Crystal; Space group; Theory; Result
tetragonal VBO4; #82; r2SCAN+rVV10; "cell volume V (Z = 2) 159.1 Å³; volume per atom 13.26 Å³"
trigonal Ga3InAl2Sb6; #157; DFT (r2SCAN); "cell volume V 360.3 Å³; number of atoms in the cell 12"
ZnCl2; R-3m; PET-OMAD-S+D3(BJ) (machine-learned potential); cell volume V (hexagonal axes, Z = 3) 178.7 Å³
rhombohedral NbSc2KO6; #146; WC; "cell volume V (hexagonal axes) 380.9 Å³; number of formula units Z 3"
C6H16In2N2Se5; C2/c; r2SCAN+rVV10; "cell volume V 1590 Å³; number of atoms in the cell 124; volume per atom 12.82 Å³"
rhombohedral CrNbHf2C4; #166; DFT (r2SCAN); cell volume V (hexagonal axes, Z = 3) 271.0 Å³
monoclinic Nb2TaN3; #8; PET-OMAD-S (machine-learned potential); "cell volume V 127.9 Å³; number of atoms in the cell 12"
Ni3PdO8; R-3m; DFT (r2SCAN); "cell volume V (hexagonal axes) 386.6 Å³; number of atoms in the cell 36; volume per atom 10.74 Å³"
PbSi2N4; R3m; DFT-PBEsol; cell volume V (hexagonal axes, Z = 6) 452.4 Å³
Si6SnGe5; P31m; DFT-PBEsol; "cell volume V 264.8 Å³; number of atoms in the cell 12"
tetragonal Be2Hg2MgTe5; #119; hybrid DFT (HSE06); "cell volume V 587.8 Å³; number of atoms in the cell 20; volume per atom 29.39 Å³"
orthorhombic SiC; #51; DFT (LDA); "cell volume V (Z = 2) 41.61 Å³; volume per atom 10.40 Å³"